{"formula": "PaTcPO", "sg": "P4/nmm", "xc": "r²SCAN", "formation energy [eV/atom]": -2.03}
{"formula": "TlCoZrSe3 (thallium cobalt zirconium selenide)", "sg": "P21/m", "xc": "r2SCAN+rVV10", "formation energy [eV/atom]": -0.96}
{"formula": "Ba3Pd4In2 intermetallic", "sg": "C2/m", "xc": "r²SCAN", "formation energy [eV/atom]": -0.62}
{"formula": "Fe5Rh", "sg": "C2/m", "xc": "r²SCAN", "formation energy [eV/atom]": -0.11}
{"formula": "Nb12Ga3Si (niobium gallium silicide)", "sg": "Pmmm", "xc": "r²SCAN", "formation energy [eV/atom]": -0.28}
{"formula": "Sn2SiTe6", "sg": "P1", "xc": "r2SCAN+rVV10", "formation energy [eV/atom]": -0.14}
{"formula": "Cs2Rb3LiF6 (cesium rubidium lithium fluoride)", "sg": "C2", "xc": "r2SCAN+D4", "remark": "doubtful: it includes the strain energy of another functional's geometry", "formation energy [eV/atom]": -2.83}
{"formula": "Mn2La2O3S2", "sg": "I4/mmm", "xc": "r²SCAN", "formation energy [eV/atom]": -2.59}